crystal, space group, functional, highest mode slope [cm-1/GPa], highest mode Gruneisen parameter, least Gruneisen parameter of modes from 50 cm-1, bulk modulus [GPa]
WMoSe4, Cmm2, r2SCAN+rVV10, 1.7, 0.17, -0.1, 35
LiNbO2, No. 194, r2SCAN, 3.5, 0.78, 0.66, 158
BaTm2O4, Pnma, r2SCAN, 5.4, 1.25, 0.3, 135
BaAu2S2, I41/amd, r2SCAN+rVV10, 6.2, 0.71, -0.8, 40
Ag2GaAlSe4, No. 82, r2SCAN+rVV10, 7.9, 1.37, 0.1, 61
Yb2Sn, No. 194, r2SCAN, 4.2, 1.30, 0.9, 44
Ca2Ge3O8, No. 12, r2SCAN, 4.8, 0.99, 0.49, 147
Na2ZnGe2Se6, No. 140, r2SCAN+rVV10, 2.5, 0.17, 0.0, 21